- C13H12BrF3O2 (P21): r2SCAN+rVV10 V$_{zz}$(Br) 73.2 ×10²¹ V/m², EFG asymmetry (Br) 0.15, absolute value of the nuclear quadrupole coupling constant of bromine 547 MHz, highest ν$_{NQR}$(Br) 274 MHz
- BiNbO$_{6}$Sr (P-31c, No. 163): r²SCAN V$_{zz}$(O) 7.31 ×10²¹ V/m², EFG asymmetry (O) 0.31, absolute value of the nuclear quadrupole coupling constant of oxygen 4.52 MHz, highest ν$_{NQR}$(O) 1.33 MHz
- Ba$_{2}$O$_{9}$P$_{2}$V (C2/c, No. 15): r2SCAN+U V$_{zz}$(Ba) 7.26 ×10²¹ V/m², EFG asymmetry (Ba) 0.58, absolute value of the nuclear quadrupole coupling constant of barium 41.5 MHz, highest ν$_{NQR}$(Ba) 21.9 MHz, V$_{zz}$(V) 7.42 ×10²¹ V/m², EFG asymmetry (V) 0.32
- Ca$_{2}$La$_{3}$Te$_{6}$Y (C2/m, No. 12): r2SCAN+rVV10 V$_{zz}$(Ca) -0.10 ×10²¹ V/m², EFG asymmetry (Ca) 0.31, absolute value of the nuclear quadrupole coupling constant of calcium 0.103 MHz, highest ν$_{NQR}$(Ca) 0.022 MHz, V$_{zz}$(Y) 0.73 ×10²¹ V/m², EFG asymmetry (Y) 0.58
- La$_{3}$NiPd (C2/m, No. 12): r²SCAN V$_{zz}$(Ni) -6.63 ×10²¹ V/m², EFG asymmetry (Ni) 0.96, absolute value of the nuclear quadrupole coupling constant of nickel 26.0 MHz, highest ν$_{NQR}$(Ni) 14.8 MHz, V$_{zz}$(Pd) -10.1 ×10²¹ V/m², EFG asymmetry (Pd) 0.28
- BrCsHg$_{2}$S$_{2}$ (Pmmn, No. 59): r2SCAN+rVV10 V$_{zz}$(Cs) -6.38 ×10²¹ V/m², EFG asymmetry (Cs) 0.83, absolute value of the nuclear quadrupole coupling constant of cesium 0.529 MHz, highest ν$_{NQR}$(Cs) 0.105 MHz, V$_{zz}$(Br) 3.56 ×10²¹ V/m², EFG asymmetry (Br) 0.21
- Ac$_{2}$AsO$_{2}$ (P-1, No. 2): r²SCAN V$_{zz}$(As) 33.1 ×10²¹ V/m², EFG asymmetry (As) 0.05, absolute value of the nuclear quadrupole coupling constant of arsenic 249 MHz, highest ν$_{NQR}$(As) 125 MHz
- NbSiP (I4/mmm): r²SCAN V$_{zz}$(Nb) 1.32 ×10²¹ V/m², EFG asymmetry (Nb) 0.00, absolute value of the nuclear quadrupole coupling constant of niobium 10.2 MHz, highest ν$_{NQR}$(Nb) 1.70 MHz, V$_{zz}$(Si) -3.57 ×10²¹ V/m², EFG asymmetry (Si) 0.00
- C8H10K2N2Zn (C2/c): r2SCAN+rVV10 V$_{zz}$(Zn) 0.96 ×10²¹ V/m², EFG asymmetry (Zn) 0.95, absolute value of the nuclear quadrupole coupling constant of zinc 2.85 MHz, highest ν$_{NQR}$(Zn) 0.759 MHz, V$_{zz}$(N) -7.53 ×10²¹ V/m², EFG asymmetry (N) 0.07
- CGaSc$_{2}$Y (P4/mmm, No. 123): r²SCAN V$_{zz}$(Y) -19.3 ×10²¹ V/m², EFG asymmetry (Y) 0.00, V$_{zz}$(Sc) -11.9 ×10²¹ V/m², EFG asymmetry (Sc) 0.01, absolute value of the nuclear quadrupole coupling constant of scandium 63.5 MHz, highest ν$_{NQR}$(Sc) 13.6 MHz
- Hf$_{2}$ScZn (I4/mmm, No. 139): r²SCAN V$_{zz}$(Sc) 0.08 ×10²¹ V/m², EFG asymmetry (Sc) 0.00, absolute value of the nuclear quadrupole coupling constant of scandium 0.436 MHz, highest ν$_{NQR}$(Sc) 0.093 MHz, V$_{zz}$(Zn) -1.88 ×10²¹ V/m², EFG asymmetry (Zn) 0.00
- Ca$_{7}$Cl$_{12}$Se (R-3, No. 148): r2SCAN+rVV10 V$_{zz}$(Se) -0.26 ×10²¹ V/m², EFG asymmetry (Se) 0.00